Within r2SCAN+rVV10, NiSiS<sub>3</sub> (space group #12) (same cell size and shape as PdSiS<sub>3</sub>) is found to have a lowest optical phonon frequency at Γ (imaginary shown as negative) of 45.07 1/cm.
In4Al4SbAs7 (space group R3m) was studied in PET-MAD-S 1.6 (machine-learned potential), where its lowest optical phonon frequency at Γ (imaginary shown as negative) equals 25.68 1/cm.
V<sub>2</sub>Nb<sub>2</sub>CN (space group #156) was studied in GGA-PBEsol, where its lowest optical phonon frequency at Γ (imaginary shown as negative) equals 83.51 1/cm.
ordered InP<sub>0.5</sub>As<sub>0.5</sub> (space group #160) (+2% biaxial strain parallel to (0001)) was studied in GGA-PBEsol, where its lowest optical phonon frequency at Γ (imaginary shown as negative) equals 36.98 1/cm.
Bi<sub>4</sub>Sb<sub>2</sub>S<sub>3</sub> (space group #164) was studied in r2SCAN+D3(BJ), where its lowest optical phonon frequency at Γ (imaginary shown as negative) equals -51.18 1/cm.
Within GGA-PBEsol, CdHgZn<sub>2</sub>Te<sub>4</sub> (space group #8) (-1% strain applied along the [100] axis) is found to have a lowest optical phonon frequency at Γ (imaginary shown as negative) of 23.73 1/cm.
ScO<sub>2</sub> (space group #2) (under uniaxial strain of +3% in the [001] direction, other dimensions fixed) was studied in MACE-MPA-0 (machine-learned potential), where its lowest optical phonon frequency at Γ (imaginary shown as negative) equals 65.71 1/cm.
WPt<sub>2</sub> (space group #71) was studied in EAM (force field), where its lowest optical phonon frequency at Γ (imaginary shown as negative) equals 64.49 1/cm.
Within SOGGA, LaAgMgAl<sub>4</sub> (space group #123) (same cell size and shape as LaAgMgIn<sub>4</sub>) is found to have a lowest optical phonon frequency at Γ (imaginary shown as negative) of 66.39 1/cm.
Within GGA-PBEsol, TiTaW2Mo4 (space group P4/mmm) is found to have a lowest optical phonon frequency at Γ (imaginary shown as negative) of 118.6 1/cm, an e-ph resistivity at 300 K (I ∥ ab) of 4.844 micro-ohm cm, a c-axis electron-phonon resistivity at 300 K of 4.823 micro-ohm cm, an e-ph coupling constant of 0.243 and a mean free path of electrons at 300 K of 16.59 nm.
TaPt (space group Pmma) was studied in PET-OMat-S (machine-learned potential), where its lowest optical phonon frequency at Γ (imaginary shown as negative) equals 60.94 1/cm.
Within HSE06+D3(BJ), SnSTe (space group #186) (+2% strain applied along the [1-100] axis) is found to have a lowest optical phonon frequency at Γ (imaginary shown as negative) of 31.22 1/cm.